Formula & Space group & Method & Result \\
\hline
ZnSnO$_{2}$ & Pca2$_{1}$ & r²SCAN+rVV10 & unit-cell volume (Z = 4) 251.2 Å³; volume per atom 15.70 Å³ \\
CaSbO$_{2}$I & Cmcm & r2SCAN meta-GGA & unit-cell volume (20 atoms) 412.2 Å³ \\